First-principles data

Crystal & Symmetry & System & Functional & Result \\
\hline
SmAsO$_{4}$ & I4$_{1}$/amd & free holes & r²SCAN + spin-orbit coupling & 600 K Seebeck coefficient when doped to 1e+18 carriers per cubic centimeter 846 μV K⁻¹; 600 K Seebeck coefficient when doped to 1e+19 carriers per cubic centimeter 647 μV K⁻¹; 600 K Seebeck coefficient when doped to 1e+20 carriers per cubic centimeter 449 μV K⁻¹; 600 K Seebeck coefficient when doped to 1e+21 carriers per cubic centimeter 252 μV K⁻¹ \\
Li$_{3}$Fe$_{2}$RhO$_{6}$ & C2/m & - & r²SCAN+U & computed smallest direct band-gap energy E$_{g}$,dir 1.87 eV \\
TiVAl & P6$_{3}$/mmc & - & DFT (r2SCAN) & free-carrier plasma energy without interband screening 1.05 eV; lowest plasmon energy 17.25 eV; total solar absorptance of an opaque surface 45 %; light transmittance τ$_{v}$ of a 10 nm layer 16 %; spectral width of the hyperbolic regime 0.00 eV; interband ε$_{2}$ averaged over 800–2500 nm 26 \\
Ba$_{7}$Au$_{2}$N$_{2}$ & C2/m & - & DFT (r2SCAN) & total spin mag. moment incl. SO coupling 0.87 μB per formula unit \\
Ca$_{6}$Cu$_{2}$Ga & Immm & - & DFT (r2SCAN) & number of electrons per f.u. not assigned to any atom 0.94 \\
cubic ZnSe & - & V$_\text{Zn}$–V$_\text{Se}$ center & DFT (r2SCAN) & binding energy E$_{b}$ (V$_\text{Se}^{••}$ + V$_\text{Zn}$′′ -> (V$_\text{Se}$-V$_\text{Zn}$)$^{×}$, positive if bound) 2.04 eV; binding energy E$_{b}$ (V$_\text{Se}^{×}$ + V$_\text{Zn}$′′ -> (V$_\text{Se}$-V$_\text{Zn}$)′′, positive if bound) 0.85 eV \\
YBi$_{2}$O$_{4}$I & P4/mmm & - & DD-r²SCANH with spin-orbit coupling & computed band gap 2.30 eV \\
cubic BaMoO$_{3}$ & - & -1% uniaxial strain along [111] & SG4 & softest optical mode frequency at q = 0 (negative if unstable) 136.2 cm-1 \\
LaAgSb$_{2}$ (100) & P4/nmm & outermost layer LaAgSb$_{2}$, subsurface LaAgSb$_{2}$ & r²SCAN+rVV10 & average surface stress (f$_{xx}$ + f$_{yy}$)/2 (positive in tension) 0.3 N/m \\
tetragonal zircon BiVO4 & I41/amd & - & DFT (r2SCAN) & d$_{NN}$(V–O) 1.71 Å; d$_{NN}$(Bi–O) 2.39 Å \\
LuGaO3 & P63cm & - & DFT (r2SCAN) & max. longitudinal piezo coefficient e 0.11 C m⁻²; longitudinal d$_{max}$ 0.5 pC/N; maximum shear piezoelectric charge constant 0.7 pC/N; absolute hydrostatic piezoelectric constant d$_{h}$ 0.1 pC/N; piezoelectric voltage constant g$_{33}$ maximized over crystal orientation 4.6 mV m/N; largest electromechanical coupling k_t² 0.0 % \\
V$_{3}$S & I-42m & - & DFT (r2SCAN) & S-site V$_{zz}$ 1.54 ×10²¹ V/m²; η$_{Q}$(S) 0.46; S NQCC (absolute value) 2.59 MHz; highest-frequency S NQR line 1.34 MHz \\